Simulation summary

LiTaO2 (#194), start: HSE06 by G0W0 from HSE06 (with r2SCAN's spin-orbit coupling added) => minimum direct G0W0 band gap with spin-orbit coupling (HSE06 starting point) 2.81 eV, difference between the lowest direct and fundamental band gaps (E_dir − Eg) from G₀W₀ on top of HSE06, including SOC 0.00 eV